[r2SCAN] Cd2AsI (I-42d, no. 122), temperature: 300: largest eigenvalue of κ_lat (r2SCAN, phonon BTE, T = 300 K) = 0.62 W/m·K, isotopically pure average lattice thermal conductivity at 300 K (r2SCAN, BTE) = 0.60 W/m·K, r2SCAN BTE 4ph share of heat-carrying phonon scattering at T = 300 K = 33.9 %, phonon MFP at 50% of cumulative κL at 300 K from the Boltzmann transport equation with r2SCAN = 19.6 nm, r2SCAN-BTE κl ∥ a at 300 K = 0.58 W/m·K, lattice thermal conductivity along the b axis at 300 K (BTE, r2SCAN) = 0.58 W/m·K
[r2SCAN+rVV10] SnCs2Se3 (C2/m, no. 12): largest eigenvalue of κ_lat (r2SCAN, phonon BTE, T = 300 K) = 0.47 W/m·K
[r2SCAN] rock-salt magnesium selenide (Fm-3m, no. 225): largest eigenvalue of κ_lat (r2SCAN, phonon BTE, T = 300 K) = 10.68 W/m·K
[r2SCAN] Mg3Se2S (Cmc21, no. 36), temperature: 300: largest eigenvalue of κ_lat (r2SCAN, phonon BTE, T = 300 K) = 13.70 W/m·K, isotopically pure average lattice thermal conductivity at 300 K (r2SCAN, BTE) = 12.61 W/m·K, r2SCAN BTE 4ph share of heat-carrying phonon scattering at T = 300 K = 9.9 %, phonon MFP at 50% of cumulative κL at 300 K from the Boltzmann transport equation with r2SCAN = 125.8 nm, r2SCAN-BTE κl ∥ a at 300 K = 10.84 W/m·K, lattice thermal conductivity along the b axis at 300 K (BTE, r2SCAN) = 11.50 W/m·K
[r2SCAN] CaSiTeO6 (P312, no. 149), temperature: 300: largest eigenvalue of κ_lat (r2SCAN, phonon BTE, T = 300 K) = 17.11 W/m·K, isotopically pure average lattice thermal conductivity at 300 K (r2SCAN, BTE) = 13.72 W/m·K, r2SCAN BTE 4ph share of heat-carrying phonon scattering at T = 300 K = 3.0 %, phonon MFP at 50% of cumulative κL at 300 K from the Boltzmann transport equation with r2SCAN = 46.0 nm, r2SCAN-BTE κl ∥ a at 300 K = 17.11 W/m·K, lattice thermal conductivity along the b axis at 300 K (BTE, r2SCAN) = 17.11 W/m·K
[r2SCAN+rVV10] In2SeS2 (I41md, no. 109): largest eigenvalue of κ_lat (r2SCAN, phonon BTE, T = 300 K) = 1.45 W/m·K
[r2SCAN] antiperovskite Na3OI: largest eigenvalue of κ_lat (r2SCAN, phonon BTE, T = 300 K) = 2.33 W/m·K
[r2SCAN+rVV10] GaAl4P5 (Cmc21), temperature: 300, grain: 20: largest eigenvalue of κ_lat (r2SCAN, phonon BTE, T = 300 K) = 45.08 W/m·K, isotopically pure average lattice thermal conductivity at 300 K (r2SCAN, BTE) = 40.17 W/m·K, r2SCAN BTE 4ph share of heat-carrying phonon scattering at T = 300 K = 6.0 %, phonon MFP at 50% of cumulative κL at 300 K from the Boltzmann transport equation with r2SCAN = 490.2 nm, r2SCAN-BTE κl ∥ a at 300 K = 33.29 W/m·K, lattice thermal conductivity along the b axis at 300 K (BTE, r2SCAN) = 40.52 W/m·K
[r2SCAN] CuAu-ordered Ga0.5Al0.5N, temperature: 300, grain: 20: largest eigenvalue of κ_lat (r2SCAN, phonon BTE, T = 300 K) = 158.41 W/m·K, isotopically pure average lattice thermal conductivity at 300 K (r2SCAN, BTE) = 154.69 W/m·K, r2SCAN BTE 4ph share of heat-carrying phonon scattering at T = 300 K = 2.1 %, phonon MFP at 50% of cumulative κL at 300 K from the Boltzmann transport equation with r2SCAN = 326.1 nm, r2SCAN-BTE κl ∥ a at 300 K = 158.41 W/m·K, lattice thermal conductivity along the b axis at 300 K (BTE, r2SCAN) = 158.41 W/m·K
[r2SCAN] Zn2MgO3 (Imm2, no. 44), temperature: 300: largest eigenvalue of κ_lat (r2SCAN, phonon BTE, T = 300 K) = 40.83 W/m·K, isotopically pure average lattice thermal conductivity at 300 K (r2SCAN, BTE) = 37.21 W/m·K, r2SCAN BTE 4ph share of heat-carrying phonon scattering at T = 300 K = 7.0 %, phonon MFP at 50% of cumulative κL at 300 K from the Boltzmann transport equation with r2SCAN = 122.6 nm, r2SCAN-BTE κl ∥ a at 300 K = 40.83 W/m·K, lattice thermal conductivity along the b axis at 300 K (BTE, r2SCAN) = 29.74 W/m·K
[r2SCAN+rVV10] BiLaOSe2 (P4/nmm, no. 129): largest eigenvalue of κ_lat (r2SCAN, phonon BTE, T = 300 K) = 3.83 W/m·K, r²SCAN+vdW ratio κph(50 nm grains)/κph(bulk) at 300 K = 81 %
[r2SCAN] Re2Mo10ThPbSe6S10 (P-1, no. 2), temperature: 300: largest eigenvalue of κ_lat (r2SCAN, phonon BTE, T = 300 K) = 0.86 W/m·K, isotopically pure average lattice thermal conductivity at 300 K (r2SCAN, BTE) = 0.70 W/m·K, r2SCAN BTE 4ph share of heat-carrying phonon scattering at T = 300 K = 10.1 %, phonon MFP at 50% of cumulative κL at 300 K from the Boltzmann transport equation with r2SCAN = 5.2 nm, r2SCAN-BTE κl ∥ a at 300 K = 0.76 W/m·K, lattice thermal conductivity along the b axis at 300 K (BTE, r2SCAN) = 0.71 W/m·K
[r2SCAN+rVV10] gallium arsenide, temperature: 300: largest eigenvalue of κ_lat (r2SCAN, phonon BTE, T = 300 K) = 45.92 W/m·K, isotopically pure average lattice thermal conductivity at 300 K (r2SCAN, BTE) = 46.95 W/m·K, r2SCAN BTE 4ph share of heat-carrying phonon scattering at T = 300 K = 10.4 %, phonon MFP at 50% of cumulative κL at 300 K from the Boltzmann transport equation with r2SCAN = 214.2 nm, r2SCAN-BTE κl ∥ a at 300 K = 45.92 W/m·K, lattice thermal conductivity along the b axis at 300 K (BTE, r2SCAN) = 45.92 W/m·K; vs measured: thermal conductivity 0.46 W/(cm K) (300 K)
[r2SCAN] MgAl2SiAs4 (P-42m), temperature: 300: largest eigenvalue of κ_lat (r2SCAN, phonon BTE, T = 300 K) = 40.30 W/m·K, isotopically pure average lattice thermal conductivity at 300 K (r2SCAN, BTE) = 38.07 W/m·K, r2SCAN BTE 4ph share of heat-carrying phonon scattering at T = 300 K = 14.0 %, phonon MFP at 50% of cumulative κL at 300 K from the Boltzmann transport equation with r2SCAN = 212.7 nm, r2SCAN-BTE κl ∥ a at 300 K = 36.30 W/m·K, lattice thermal conductivity along the b axis at 300 K (BTE, r2SCAN) = 36.30 W/m·K
[r2SCAN] AlCd2AgTe4 (I-42m, no. 121): largest eigenvalue of κ_lat (r2SCAN, phonon BTE, T = 300 K) = 2.33 W/m·K
[r2SCAN] Mg3Pb2Sr2Tl2Ge4Se16 (I-42d, no. 122), temperature: 300: largest eigenvalue of κ_lat (r2SCAN, phonon BTE, T = 300 K) = 0.35 W/m·K, isotopically pure average lattice thermal conductivity at 300 K (r2SCAN, BTE) = 0.35 W/m·K, r2SCAN BTE 4ph share of heat-carrying phonon scattering at T = 300 K = 16.8 %, phonon MFP at 50% of cumulative κL at 300 K from the Boltzmann transport equation with r2SCAN = 30.3 nm, r2SCAN-BTE κl ∥ a at 300 K = 0.35 W/m·K, lattice thermal conductivity along the b axis at 300 K (BTE, r2SCAN) = 0.35 W/m·K